Calculated properties

compound	symmetry	functional	remark	result
Tm2O2S	P-3m1, no. 164	SCAN+rVV10	other calculations of this phase find no net moment	magnetic moment per formula unit 4.0 μB
Sr4TaP	F-43m	DFT-r2SCAN	-	net magnetisation per formula unit 0.56 μ_B
Fe2Co2PdPtMnNi	R3m, no. 160	DFT-PBE	another spin order may be lower	magnetic moment 13.94 μB/formula unit
Cd2MnS3	P6_3mc, no. 186	DFT-r2SCAN	not the ground state	magnetic moment 5.00 μB per formula unit
α-Ta5Si3	-	DFT-PBEsol	-	magnetic moment 0.00 μB per formula unit
Cd2Ru2O7	Fd-3m, no. 227	DFT-HSE06	-	magnetic moment per formula unit 0.00 μB
Li2SrNF	Cmcm, no. 63	r2SCAN+rVV10	-	net magnetisation per formula unit 0.00 μ_B
LiNiOsO4	Imma, no. 74	r2SCAN+U	-	total magnetic moment per formula unit 0.92 μB
BaAu4Cd2	I4/mcm	DFT-r2SCAN	-	magnetic moment per formula unit 0.00 μB
CoNi5As	P4/mmm, no. 123	DFT-r2SCAN	-	magnetic moment 0.00 μB/formula unit
La3SbS3	Cc, no. 9	DFT-r2SCAN	-	total magnetic moment per formula unit 0.00 μB
Be3ScN3	P6_3/mmc, no. 194	DFT-r2SCAN	-	total magnetic moment 0.00 μB per formula unit
Mn3Al	P6_3/mmc, no. 194	r2SCAN+rVV10	not the ground state	magnetic moment 10.18 μB/formula unit
TiWCo4	F-43m	DFT-PBEsol	-	magnetic moment 0.88 μB per formula unit
CsFeCrO4	P31c, no. 159	DFT-PBE	-	net magnetisation per formula unit 3.00 μ_B
Bi2FeAlO6	R3	DFT-r2SCAN	not the ground state	magnetic moment 4.97 μB per formula unit
TiSn3O8	Immm, no. 71	DFT-HSE06	-	total magnetic moment 0.00 μB per formula unit
TmBN2	R-3m, no. 166	DFT-r2SCAN	4f moments left out	magnetic moment per formula unit 0.00 μB
AgSbO3	Pnn2, no. 34	r2SCANh	-	magnetic moment 0.00 μB per formula unit
Sc2RuZn3	R-3m, no. 166	DFT-r2SCAN	-	total spin moment 0.00 μB/formula unit
Hg2BrCl	P213	r2SCAN+rVV10	-	total magnetic moment per formula unit 0.00 μB
VF3	Pnma	GAM	-	net magnetic moment 2.0 μB/formula unit
Cs3Re2NCl10	I4/mmm	r2SCAN+rVV10	-	magnetic moment 0.00 μB/formula unit
K3Cu3AuF12	C2/c, no. 15	DFT-r2SCAN	-	total spin moment 0.00 μB/formula unit